Calculated properties

Gd7YO12 (space group I2_12_12_1), at 300 K; DFT (r2SCAN); lattice thermal conductivity (a) 9.2 W/(m K); lattice thermal conductivity (b) 9.2 W/(m K); lattice thermal conductivity (c) 9.0 W/(m K)
SnGe7Te8 (space group R3m), holes; HSE06 + SOC; Seebeck coefficient at 300 K (doping 1e+18 per cm³) 466 μV/K; Seebeck coefficient at 300 K (doping 1e+19 per cm³) 275 μV/K; Seebeck coefficient at 300 K (doping 1e+20 per cm³) 113 μV/K; Seebeck coefficient at 300 K (doping 1e+21 per cm³) 23 μV/K
Ti2Ta (space group P-1); DFT (r2SCAN); field gradient Vzz (Ta) 7.78 ×10²¹ V/m²; field gradient's asymmetry (Ta) 0.75; quadrupole coupling size (Ta) 596 MHz; highest NQR line (Ta) 120 MHz
Cu5ScS4 (space group Immm); DFT (r2SCAN) (remark: has imaginary modes; without LO-TO splitting); top optical phonon 337 cm-1
La3Mg2Pt2AuIn (space group Amm2); DFT (r2SCAN); unscreened plasma energy of free electrons 3.15 eV; least unscreened plasma energy over polarisations 2.31 eV; lowest plasmon 11.95 eV; plasmonic quality −ε1/ε2 at 633 nm 0.24; sunlight absorbed by an opaque piece 41 %; daylight through a 10 nm film 28 %
SiGe (space group F-43m), H migration by the interstitial mechanism, ordered zinc-blende, charge +1; DFT (r2SCAN); migration barrier (in all three dimensions) 0.63 eV
MgRuP (space group Pnma); DFT (r2SCAN); absorption of a small sphere in water (400 to 700 nm) 12 μm²/μm³; absorption of a small sphere in water (700 to 1350 nm) 5.7 μm²/μm³
Pt3S4Te2 (space group C2/m); DFT (PBEsol); volume 20 Å³/atom
CuMg2InS4 (space group Pmn21); r²SCAN+rVV10; mean surface energy of the equilibrium shape 0.71 J/m²; share of the equilibrium shape on its main form of face 36 %; flatness of the equilibrium shape 1.07; formation energy of a 5 nm particle -0.997 eV per atom
Ca2O(O2) (space group P2/c), (100) face; r²SCAN+rVV10; surface energy 0.6 J/m2
Ba2MnSe4 (space group Fmmm), -3% uniaxial strain along [100]; DFT (PBEsol) (remark: not the ground state); volume 26 Å³/atom
B2 nitinol (space group Pm-3m); DFT (r2SCAN); net moment 0.0 μB/atom
Ca(OH)Cl (space group P63mc), N on O's site; r²SCAN with HSE06 band edges; zero phonon line (hole capture at charge -1) 3.54 eV; relaxation energy (hole capture at charge -1) 1.00 eV; mean phonon energy (hole capture at charge -1) 49 meV; lower bound on the Huang Rhys factor (hole capture at charge -1) 20.5; classical barrier to nonradiative capture (hole capture at charge -1) 1.61 eV; emission peak if radiative (hole capture at charge -1) 2.54 eV
Sm2(Se2O5)2(SeO3) (space group P2_1/c); r²SCAN+rVV10 shifted to the HSE06 gap; refractive index at long wavelengths 1.90; electronic permittivity 3.61; refractive index at 589 nm 1.94; birefringence at long wavelengths 0.116; birefringence at 589 nm 0.126; Abbe number 36
Rh2ZnGa (space group P4/mmm); DFT (r2SCAN); field gradient Vzz (Ga) 1.34 ×10²¹ V/m²; field gradient's asymmetry (Ga) 0.00; quadrupole coupling size (Ga) 5.53 MHz; highest NQR line (Ga) 2.77 MHz
BaCaYSbO6 (space group F-43m); hybrid DFT (HSE06); calculated band gap 5.3 eV